Calculated properties

[r2SCAN+rVV10] C8H14O5 (P2_1): hole effective mass along [100] = 2.0 m0, m_h* (∥ b) = 4.9 m0, hole effective mass m_h* normal to the (001) plane = 8.7 m0